Calculated properties

formula; space group; system; method; remark; density of states within about 0.4 eV of the Fermi level [states/eV per atom]
Sr₂CaPd₄In₃; #115; neutral Va_{Pd} (site 2 of 3), 30-atom cell; r2SCAN meta-GGA; -; 0.525
La₃TiSb₅; #193; -3% uniaxial strain along [11-20], other dimensions held; MS-PBEl; doubtful; 0.400